DFT results

DFT-HSE06 predicts that the Se_O defect in amorphous Zr–O (33.3 at.% Zr and 66.7 at.% O) (mean over sites) (remark: this method missed its lab check; a learned potential made the glass) has a vertical level above valence band (charge 0 to +1) of 0.80 eV and a vertical level below conduction band (charge 0 to +1) of 4.41 eV. DFT-HSE06 predicts that Nb on La's site in amorphous La2O3 (mean over sites) (remark: this method missed its lab check; a learned potential made the glass) has a vertical level above valence band (charge +1 to +2) of 2.35 eV, a vertical level below conduction band (charge +1 to +2) of 2.41 eV, a vertical level above valence band (charge 0 to +1) of 2.62 eV, a vertical level below conduction band (charge 0 to +1) of 2.16 eV, a vertical level above valence band (charge -1 to 0) of 2.86 eV and a vertical level below conduction band (charge -1 to 0) of 1.92 eV. DFT-HSE06 gives the V_N defect in amorphous Si–N–O (40 at.% Si, 40 at.% N and 20 at.% O) (mean over sites) (remark: this method missed its lab check in oxides; a learned potential made the glass) a vertical level above valence band (charge +1 to 0) of 4.19 eV, a vertical level above valence band (charge 0 to +1) of 1.04 eV and a vertical level below conduction band (charge 0 to +1) of 3.68 eV. DFT-HSE06 gives the Au_Hf defect in amorphous Hf–O (33.3 at.% Hf and 66.7 at.% O) (mean over sites) (remark: this method missed its lab check; a learned potential made the glass) a vertical level above valence band (charge -2 to -3) of 4.45 eV, a vertical level below conduction band (charge -2 to -3) of 1.17 eV, a vertical level above valence band (charge -3 to -2) of 1.30 eV and a vertical level below conduction band (charge -3 to -2) of 4.32 eV. DFT-HSE06 predicts that F on O's site in amorphous Y2O3 (mean over sites) (remark: this method missed its lab check; a learned potential made the glass; only 1 of 6 sites gave a value) has a vertical level above valence band (charge 0 to +1) of 2.97 eV, a vertical level below conduction band (charge 0 to +1) of 2.14 eV, a vertical level above valence band (charge -1 to 0) of 3.36 eV and a vertical level below conduction band (charge -1 to 0) of 1.74 eV. DFT-HSE06 predicts that the Cd_Ta defect in amorphous Ta–O (28.6 at.% Ta and 71.4 at.% O) (mean over sites) (remark: this method missed its lab check; a learned potential made the glass; only 1 of 6 sites gave a value) has a vertical level above valence band (charge -2 to -1) of 0.26 eV and a vertical level below conduction band (charge -2 to -1) of 4.63 eV. DFT-HSE06 predicts that the Tiᵢ defect in amorphous La–Al–O (20 at.% La, 20 at.% Al and 60 at.% O) (mean over sites) (remark: this method missed its lab check; a learned potential made the glass) has a vertical level above valence band (charge +4 to +3) of 4.27 eV, a vertical level below conduction band (charge +4 to +3) of 1.00 eV, a vertical level above valence band (charge +3 to +4) of 1.15 eV, a vertical level below conduction band (charge +3 to +4) of 4.12 eV, a vertical level above valence band (charge +2 to +3) of 2.13 eV and a vertical level below conduction band (charge +2 to +3) of 3.14 eV.